{"formula": "monoclinic Gd5Po2O10Cl3", "sg": "C2/m", "xc": "r²SCAN", "remark": "One compound that might be among its lowest competing phases, Po6Cl7 (structure by analogy, space group Pnnm, with 104 atoms in its primitive cell), went uncalculated, so the energy above the hull may be too low", "energy above hull [meV/atom]": 0.0}
{"formula": "C10H18O6", "sg": "P21/c", "xc": "r2SCAN+rVV10", "energy above hull [meV/atom]": 138, "cohesive energy [eV/atom]": 4.49, "density [g/cm³]": 1.57}
{"formula": "LaZnBiO", "sg": "P4/nmm", "xc": "r²SCAN", "energy above hull [meV/atom]": 7, "cohesive energy [eV/atom]": 4.45, "density [g/cm³]": 7.98, "formation energy with spin-orbit coupling [eV/atom]": -1.806}
{"formula": "monoclinic PuAl2Cl8", "sg": "C2/c", "xc": "r2SCAN+rVV10", "energy above hull [meV/atom]": 82, "cohesive energy [eV/atom]": 3.93, "density [g/cm³]": 3.22, "formation energy with spin-orbit coupling [eV/atom]": -1.923}
{"formula": "monoclinic CeLiCsTe3", "sg": "P21/m", "xc": "r2SCAN+rVV10", "energy above hull [meV/atom]": 67, "cohesive energy [eV/atom]": 3.73, "density [g/cm³]": 4.80, "formation energy with spin-orbit coupling [eV/atom]": -1.360}
{"formula": "monoclinic HoRbCs2Cl6", "sg": "P21/c", "xc": "r2SCAN+rVV10", "remark": "4f levels left out", "energy above hull [meV/atom]": 15, "density [g/cm³]": 3.45}
{"formula": "triclinic C2H24Co2N22O8", "sg": "P-1", "xc": "r2SCAN+rVV10", "energy above hull [meV/atom]": 255, "cohesive energy [eV/atom]": 3.92, "density [g/cm³]": 2.06}
{"formula": "cubic ZnNa6Cl8", "sg": "Fm-3m", "xc": "r²SCAN", "energy above hull [meV/atom]": 16, "cohesive energy [eV/atom]": 3.17, "density [g/cm³]": 2.35}